Cs₂EuBr₂Cl₂ (I4/mmm) by r2SCAN+rVV10 => net moment 7.0 μB per formula unit
Gd₄ZrNiBi₉ (P2/c) by PBE+U => total magnetic moment 0.00 μB per formula unit
SrMgIn₂O₅ (Cmcm) by r2SCAN => net moment 0.00 μB per formula unit
potassium tetrathiovanadate (K₃VS₄) (Pnma) by r2SCAN+rVV10 => net magnetic moment 0.00 μB per formula unit
Pt₄Cu₃Ge (Im3̄m) by r2SCAN => magnetic moment 0.00 μB per formula unit
cesium lanthanum double tungstate (CsLaW₂O₈) (I4̄) by r2SCAN => net moment 0.00 μB per formula unit
Sc₂VNiO₆ (P2₁/c) by N12 (remark: another spin order may be lower) => total spin moment 2.07 μB/formula unit
C₁₂H₁₆N₆NiO₂S₂ (P1̄) by r2SCAN+rVV10 => total spin moment per formula unit 2.00 μB
cesium astatide (CsAt) (Fm3̄m) by r2SCAN+rVV10 => total magnetic moment per formula unit 0.00 μB
In₂TeBr (R3̄m) by r2SCAN+rVV10 => total spin moment per formula unit 0.00 μB
NaLi2In6 (Immm) by r2SCAN => total spin moment 0.00 μB/formula unit
Mg3CdIn5Ga3S16 (P1) by r2SCAN => magnetic moment per formula unit 0.00 μB
CoPdNi3 (R3m) by LDA (remark: another spin order may be lower) => total spin moment 3.85 μB per formula unit
Li2GeI4 (R-3m) by r2SCAN+rVV10 => magnetic moment 0.00 μB per formula unit
YBiCo₂Se₅ (Cmcm) by r2SCAN+rVV10 => total spin moment 0.00 μB per formula unit
Ba2CaLaSb3 (Cc) by r2SCAN+rVV10 => magnetic moment per formula unit 0.00 μB
NbNiCo₄ (F4̄3m) by r2SCAN => net moment 6.27 μB per formula unit
YRuP (Pnma) by BEEF-vdW => total spin moment 0.00 μB/formula unit
In₃SeBr₃ (P2₁) by r2SCAN+rVV10 => magnetic moment 0.00 μB per formula unit
spinel Dy₂MgS₄ by r2SCAN (remark: 4f moments left out) => magnetic moment per formula unit 0.00 μB
LiMn₂GaO₄ (I4̄2m) by PBEsol+SOC (remark: not the ground state) => total magnetic moment 10.00 μB/formula unit
LaCo₂B₂ (I4/mmm) by r2SCAN => magnetic moment 0.00 μB/formula unit
WFeSn (F-43m) by r2SCAN+rVV10 => total magnetic moment 0.00 μB/formula unit
VMnFeNi (F4̄3m) by r2SCAN => total magnetic moment per formula unit 5.0 μB